First-principles data

Task: estimate the r²SCAN, against HSE06's band edges result for a Cr substitutional on Zr in orthorhombic lead zirconium oxide.
Answer: defect donor level below the conduction band edge 2.81 eV, acceptor level above the VBM 1.22 eV and deepest defect energy level (above the VBM or below the CBM, whichever is closer) 1.22 eV

Q: What does r²SCAN, against HSE06's band edges give for interstitial P in SiB3 in Imma?
A: The defect donor level below the conduction band edge is 0.72 eV, the acceptor level above the VBM is 1.46 eV and the deepest defect energy level (above the VBM or below the CBM, whichever is closer) is 0.89 eV.

Task: estimate the r²SCAN, against HSE06's band edges result for an interstitial F atom in cubic PdSi64 in P-43m.
Answer: defect donor level below the conduction band edge 0.21 eV, acceptor level above the VBM 0.91 eV and deepest defect energy level (above the VBM or below the CBM, whichever is closer) 0.21 eV

Q: What does r²SCAN, against HSE06's band edges give for interstitial H in tetragonal YOF in P4/nmm?
A: The defect donor level below the conduction band edge is 3.07 eV, the deepest defect energy level (above the VBM or below the CBM, whichever is closer) is 3.07 eV, the acceptor level above the VBM is 3.57 eV and the defect formation energy of interstitial hydrogen in the +1 charge state for E_F at the top of the valence band is -1.26 eV.

Q: What does r²SCAN+rVV10, against HSE06's band edges give for a S substitutional on Cl in monoclinic C6H4B2N2SeCl6 in C2/c?
A: The defect donor level below the conduction band edge is 1.62 eV, the acceptor level above the VBM is 1.92 eV and the deepest defect energy level (above the VBM or below the CBM, whichever is closer) is 0.99 eV.

Q: What does r²SCAN, against HSE06's band edges give for a Ge substitutional on S in rhombohedral ZnBeS2 in R3m?
A: The defect donor level below the conduction band edge is 2.91 eV, the acceptor level above the VBM is 1.98 eV and the deepest defect energy level (above the VBM or below the CBM, whichever is closer) is 1.91 eV.

Task: estimate the r²SCAN, against HSE06's band edges result for a Co substitutional on Si in zinc orthosilicate phase II.
Answer: defect donor level below the conduction band edge 3.68 eV, acceptor level above the VBM 3.00 eV and deepest defect energy level (above the VBM or below the CBM, whichever is closer) 1.74 eV

Task: estimate the a hydrogen-like model (on r²SCAN's band mass) result for an interstitial Be atom in pyrochlore cadmium pyrotantalate (remark: a hydrogen-like estimate).
Answer: defect donor level below the conduction band edge 0.00 eV and deepest defect energy level (above the VBM or below the CBM, whichever is closer) 0.00 eV